First-principles data

According to r²SCAN with HSE06 band edges, Hf incorporated on the Y sublattice (Hf_Y) in beta-Y(BH4)3 has a unpaired electrons (charge +1) of 0.00 and a unpaired electrons (charge 0) of 1.

According to LDA, C substituting for Si in Cu2ZnSiS4 in Pmn21 (1 in 4) (remark: doubtful: it includes the strain energy of another functional's geometry) has a substitution energy of 3.87 eV.

At the r²SCAN+rVV10 shifted to the HSE06 gap level, C23H14O3 in P-1 shows a refractive index at long wavelengths of 1.87, an electronic permittivity of 3.51, a refractive index at 589 nm of 1.96, a birefringence at long wavelengths of 0.253, a birefringence at 589 nm of 0.344 and a Abbe number of 12.

At the r²SCAN+rVV10 level, K2LaHoS4 in P2/m (remark: 4f levels left out) shows an energy above hull of 14 meV/atom and a density of 3.94 g/cm³.

At the r²SCAN level, NbPt5Al4 in Pmmm shows a formation energy of -0.93 eV per atom.

At the r²SCAN level, TaNbSi in Fmmm shows a formation energy of -0.62 eV per atom.

At the r²SCAN+rVV10 with HSE06 band edges level, calcium(111) on top of CaIn2P2(0001), lattice match 3 (remark: this method failed a lab check: a barrier's change between two metals on one substrate) shows an electron barrier of 1.02 eV and a hole barrier of 0.119 eV.

According to r²SCAN, AgZnF6 in R-3 has a magnetic moment of 0.00 μB per atom.

At the r²SCAN level, Sc6NiRh5 in Immm shows a plasma frequency of 4.42 eV, a rms Fermi velocity of 4.93 ×10⁵ m/s, a resistivity times mean free path of 13.4 ×10⁻¹⁶ Ω m², a lowest plasma frequency of 3.62 eV, a highest plasma frequency of 4.80 eV and a resistivity times mean free path along best axis of 11.8 ×10⁻¹⁶ Ω m².

At the r²SCAN level, CuAg12Au3 in P4/mmm shows a states at the Fermi level of 0.26 per eV per atom.

At the r²SCAN level, Fe2Pd6Zn in Fmmm shows a plasma frequency of 3.60 eV, a rms Fermi velocity of 4.53 ×10⁵ m/s, a resistivity times mean free path of 19.5 ×10⁻¹⁶ Ω m², a lowest plasma frequency of 3.01 eV, a highest plasma frequency of 4.36 eV and a resistivity times mean free path along best axis of 14.3 ×10⁻¹⁶ Ω m².

At the r²SCANh level, BaSm2ZnO5 in Pnma (remark: of the electrons alone, at long wavelengths) shows a refractive index of 2.03 and a birefringence of 0.0244.

According to LDA, a TiCoSn(10-10) slab in P6_3/mmc (11.4 Å slab) has a work function of 5.00 eV.

According to r²SCAN+rVV10, TiIr3(110)/cubic lanthanum aluminate (110) has a shortest distance across of 1.87 Å and an interface dipole of 0.40 eV.

At the r²SCAN+rVV10 level, CuInHfTe3 in Cmcm shows an energy above hull of 70 meV/atom, a cohesive energy of 4.06 eV/atom, a density of 7.61 g/cm³ and a formation energy with spin-orbit coupling of -0.557 eV/atom.

According to HSE06 + SOC, SrCd2Sb2 in P-3m1 has a undoped conductivity over relaxation time (a, 300 K) of 0.00072 ×10¹⁸ per Ω m s, a undoped conductivity over relaxation time (a, 600 K) of 0.10 ×10¹⁸ per Ω m s, a undoped conductivity over relaxation time (a, 900 K) of 0.70 ×10¹⁸ per Ω m s, a undoped conductivity over relaxation time (c, 300 K) of 0.00014 ×10¹⁸ per Ω m s, a undoped conductivity over relaxation time (c, 600 K) of 0.025 ×10¹⁸ per Ω m s and a undoped conductivity over relaxation time (c, 900 K) of 0.20 ×10¹⁸ per Ω m s.